tetragonal magnesium copper silicide (MgCu₂Si₂) (I4/mmm) / r2SCAN / theoretical density 4.64 g/cm3 / cohesion energy 3.85 eV/atom / N(EF) 0.32 per eV per atom
monoclinic BiKP₂S₆ (Pc) / r2SCAN+rVV10 / theoretical density 3.56 g/cm3 / cohesion energy 3.52 eV/atom
orthorhombic Mn₉O₈F₂ (Amm2) / r2SCAN+U / theoretical density 4.39 g/cm3 / E_hull (compound itself excluded from the hull) 36 meV per atom
monoclinic FeNiOF₃ (C2/m) / r2SCAN / theoretical density 4.71 g/cm3 / E_hull (compound itself excluded from the hull) 39 meV per atom / cohesion energy 4.61 eV/atom
orthorhombic Pb₃OF₄ (Imm2) / r2SCAN / theoretical density 7.77 g/cm3 / cohesion energy 4.01 eV/atom
rhombohedral LuOCl (R3̄m) / r2SCAN+D4 / theoretical density 6.83 g/cm3 / E_hull (compound itself excluded from the hull) -98 meV per atom
tetragonal lithium magnesium bromide (Li₂MgBr₄) (I4̄2m) / r2SCAN / theoretical density 2.96 g/cm3 / E_hull (compound itself excluded from the hull) 38 meV per atom / cohesion energy 3.15 eV/atom
hexagonal Mo₃Ti₃Ge₂C (P6̄2m) / r2SCAN / theoretical density 7.63 g/cm3 / cohesion energy 5.60 eV/atom / N(EF) 0.49 per eV per atom
orthorhombic cesium copper vanadium telluride (CsCu₂VTe₄) (Ama2) / PBE / theoretical density 5.15 g/cm3 / E_hull (compound itself excluded from the hull) -13 meV per atom / cohesion energy 3.30 eV/atom
hexagonal Hf-Mo-Re compound Hf₂MoRe₃ (P6₃/mmc) / PBE / theoretical density 15.92 g/cm3 / cohesion energy 7.44 eV/atom / N(EF) 0.90 per eV per atom
NaReO4 (I41/a) / r2SCAN / theoretical density 5.49 g/cm3 / E_hull (compound itself excluded from the hull) -191 meV per atom / cohesion energy 5.31 eV/atom; vs experimental value: density 5.39 g/cm³ (298 K)
monoclinic barium tin vanadium oxide (BaSnV₂O₈) (C2/m) / r2SCAN / theoretical density 4.24 g/cm3 / E_hull (compound itself excluded from the hull) -8 meV per atom / cohesion energy 5.72 eV/atom
monoclinic SrOHF (Cm) / r2SCAN+rVV10 / theoretical density 4.19 g/cm3 / E_hull (compound itself excluded from the hull) 54 meV per atom / cohesion energy 4.82 eV/atom
monoclinic SnPO₃ (P2₁/c) / r2SCAN / theoretical density 3.17 g/cm3 / E_hull (compound itself excluded from the hull) 64 meV per atom / cohesion energy 4.91 eV/atom
trigonal BeB₂C₂ (P3m1) / r2SCAN / theoretical density 2.25 g/cm3 / cohesion energy 6.27 eV/atom / N(EF) 0.09 per eV per atom
Cs2CuAuSe6 (C2) / r2SCAN+rVV10 / theoretical density 5.57 g/cm3 / E_hull (compound itself excluded from the hull) 40 meV per atom / cohesion energy 3.13 eV/atom
TaMoS4 (P3m1) / rev-vdW-DF2 / theoretical density 6.01 g/cm3 / E_hull (compound itself excluded from the hull) 35 meV per atom / N(EF) 0.22 per eV per atom
hexagonal Hf-Co-In compound Hf₆CoIn₂ (P6̄2m) / r2SCAN / theoretical density 12.09 g/cm3 / E_hull (compound itself excluded from the hull) 0 meV per atom / cohesion energy 5.55 eV/atom / N(EF) 1.00 per eV per atom
orthorhombic lanthanum iodide (LaI₃) (Cmcm) / PBEsol / theoretical density 5.61 g/cm3; vs experimental value: density 5.63 g/cm³
PbMgF4 (Cmc21) / r2SCAN / theoretical density 6.29 g/cm3 / E_hull (compound itself excluded from the hull) 7 meV per atom / cohesion energy 4.53 eV/atom
monoclinic Th-Pd-Sn compound Th₂Pd₂Sn (C2/c) / r2SCAN / theoretical density 11.20 g/cm3 / E_hull (compound itself excluded from the hull) 124 meV per atom / cohesion energy 5.44 eV/atom / N(EF) 1.00 per eV per atom
cubic strontium technetium oxide (SrTcO₃) (Pm3̄m) / r2SCAN / theoretical density 6.24 g/cm3 / E_hull (compound itself excluded from the hull) 10 meV per atom / cohesion energy 5.73 eV/atom
rhombohedral lead manganese oxide (PbMn₃O₆) (R3) / r2SCAN / theoretical density 6.84 g/cm3 / E_hull (compound itself excluded from the hull) 102 meV per atom / cohesion energy 4.77 eV/atom
tetragonal calcium cobalt germanide (CaCo₂Ge₂) (I4/mmm) / PBEsol / theoretical density 6.44 g/cm3 / N(EF) 0.41 per eV per atom